DFT results

| formula | symmetry | system | functional | remark | result |
|---|---|---|---|---|---|
| wurtzite CuI | P63mc | holes | HSE06 with spin–orbit coupling | - | thermoelectric power at 600 K and a carrier density of 1e+18 cm⁻³ 582 uV/K; thermoelectric power at 600 K and a carrier density of 1e+19 cm⁻³ 386 uV/K; thermoelectric power at 600 K and a carrier density of 1e+20 cm⁻³ 204 uV/K; thermoelectric power at 600 K and a carrier density of 1e+21 cm⁻³ 69 uV/K |
| LaTi₂O₅ | Pmmn | - | r2SCAN meta-GGA | - | atomic volume 13.5 A^3/atom |
| Sc₄Zn | I4/mmm | - | r2SCAN meta-GGA | - | reflectance at 450 nm 45 %; reflectance at 550 nm 46 %; reflectance at 633 nm 47 %; reflectance at 650 nm 47 % |
| wurtzite BeTe | - | - | r2SCAN meta-GGA | - | electron band mass 0.36 m0 |
| C₈H₅BrN₄ | P2₁/c | - | r²SCAN+rVV10 | - | convex hull distance ΔE_hull 327 meV per atom; cohesive energy Ec 5.13 eV per atom; mass density 2.01 g/cc |
| La₂FeAlO₆ | R-3 | calculated at 300 K | r²SCAN+U | - | phonon frequency below which 50% of the heat is carried 100 cm-1; phonon frequency below which 90% of the heat is carried 426 cm-1 |
| Y₂MgZn₆ | P-3m1 | - | r2SCAN meta-GGA | - | real relative permittivity (n² − k²) at 633 nm -10; absorptive part ε2 of the complex permittivity for 633 nm light 10 |
| CmTeCl | P4/nmm | - | r²SCAN+rVV10 | may be too low, without LO-TO splitting | frequency of the highest phonon mode 281 cm-1 |
| Ca₂La₂Ir | P4/mmm | - | optB88-vdW | - | density of states N(E) averaged over approximately EF ± 0.2 eV 0.842 states/eV per atom |
| SnNSe | P2₁/c | - | r²SCAN+rVV10 | - | computed smallest direct gap 1.25 eV; computed band gap including spin-orbit coupling 1.16 eV |
| CsNpF₈ | P4/nmm | - | r2SCAN meta-GGA | - | average Bader charge of Cs 0.98 e; average Bader charge of Np 3.30 e; average Bader charge of F -0.54 e |
| ScVSbO₆ | C2/c | calculated at 600 K | r²SCAN+U | - | phonon frequency below which 50% of the heat is carried 76 cm-1; phonon frequency below which 90% of the heat is carried 245 cm-1 |
| TiN(100) [Fm-3m] deposited on AgSbF₆(100) [Ia-3] | - | - | r²SCAN+rVV10 | - | d_min (film–substrate) 1.84 angstrom; interface dipole -2.20 eV |
| AgMg2InTe4 | I-42m | Ag on Mg's site | r²SCAN+rVV10 with HSE06 band edges | further charges may be stable | charge-state transition level (0/−) referenced to the VBM 0.46 eV; charge-state transition level (0/−) under the CBM 1.60 eV |
| Hf₅Si₃N | P6₃/mcm | - | r2SCAN meta-GGA | metallic, and in good metals electrons carry most of the heat | ratio of bulk modulus to shear modulus 1.43; longitudinal sound velocity vL 5.44 km s⁻¹; speed of sound (transverse waves) 3.28 km s⁻¹; Debye velocity 3.62 km s⁻¹; characteristic Debye temperature Θ 426 K; lower limit of lattice thermal conductivity 1.0 W/m-K |
| HfAu₂ | I4/mmm | - | r2SCAN meta-GGA | - | net spin magnetic moment including spin–orbit interaction 0.11 μB per formula unit |